At the r²SCAN level, Pt5Ni6W [Immm] shows a minimum Ni–Pt interatomic distance of 2.56 angstrom and a minimum W–Ni interatomic distance of 2.59 angstrom.
At the r²SCAN level, ZnSrOSe [P6_3mc] shows a minimum Zn–O interatomic distance of 1.89 angstrom, a minimum Sr–O interatomic distance of 2.42 angstrom and a minimum Zn–Se interatomic distance of 2.50 angstrom.
At the r2SCAN+U level, Mg2FePtO6 [R3] shows a minimum Fe–O interatomic distance of 1.97 angstrom, a minimum Pt–O interatomic distance of 1.99 angstrom and a minimum Mg–O interatomic distance of 2.01 angstrom.
According to r2SCAN+U, UIn2TlI6 [R3] has a minimum U–I interatomic distance of 3.14 angstrom, a minimum In–I interatomic distance of 3.46 angstrom and a minimum Tl–I interatomic distance of 3.46 angstrom.
At the r²SCAN level, AlFe2Hf2 [Immm] shows a nearest-neighbour spacing d(Fe–Fe) of 2.24 angstrom, a minimum Fe–Al interatomic distance of 2.49 angstrom and a minimum Hf–Fe interatomic distance of 2.75 angstrom.
At the r²SCAN level, Heusler SnTiFe2 shows a minimum Fe–Sn interatomic distance of 2.66 angstrom and a minimum Fe–Ti interatomic distance of 2.66 angstrom.
According to r²SCAN, ErNaP4O12 [P2_1/c] has a minimum P–O interatomic distance of 1.48 angstrom, a minimum Er–O interatomic distance of 2.27 angstrom and a minimum Na–O interatomic distance of 2.35 angstrom.
According to r²SCAN, Cu2SrLi2Sb2 [R-3m] has a minimum Cu–Sb interatomic distance of 2.58 angstrom, a minimum Li–Cu interatomic distance of 2.83 angstrom and a minimum Sr–Sb interatomic distance of 3.41 angstrom.